Simulation summary

Within r²SCAN+rVV10, K1 Sb1 Zn1 (P6<sub>3</sub>/mmc, hexagonal) is found to have an enthalpy of formation of -0.50 eV atom⁻¹. MgZnSi2O6 (R3) was studied in r2SCAN, where its enthalpy of formation equals -2.67 eV atom⁻¹. Se4 Tl1 Y1 (I4/mcm, tetragonal) was studied in r²SCAN+rVV10, where its enthalpy of formation equals -1.06 eV atom⁻¹. Within r²SCAN+rVV10, washing soda (Na<sub>2</sub>CO<sub>3</sub>·10H<sub>2</sub>O) is found to have an enthalpy of formation of -1.21 eV atom⁻¹. Measurements on it find a formation enthalpy of -4083 kJ/mol for Na2CO3(H2O)10, or -1.175 eV/atom (monoclinic, 298 K). Within r2SCAN, Pd23 Pt6 Sb1 (I4/mmm, tetragonal) is found to have an enthalpy of formation of 0.00 eV atom⁻¹. Within r²SCAN+rVV10, chromium aluminium carbide (Cr<sub>2</sub>AlC) (R3m, rhombohedral) is found to have an enthalpy of formation of -0.08 eV atom⁻¹. Within r2SCAN, BeCN2 (I-42d) is found to have an enthalpy of formation of -0.53 eV atom⁻¹. Pd7Ga2Sn (I4/mmm) was studied in r2SCAN, where its enthalpy of formation equals -0.53 eV atom⁻¹. Within r2SCAN, CaNiIr2Ga4 (R-3m) is found to have an enthalpy of formation of -0.51 eV atom⁻¹. Hf2 Nb1 Zn6 (P6/mmm, hexagonal) was studied in r2SCAN, where its enthalpy of formation equals -0.21 eV atom⁻¹. Within r²SCAN+rVV10, Na1 Np3 S8 Tl4 (R-3m, rhombohedral) is found to have an enthalpy of formation of -1.34 eV atom⁻¹. Ga6 Ir4 Sr1 (P-6m2, hexagonal) was studied in r2SCAN, where its enthalpy of formation equals -0.52 eV atom⁻¹.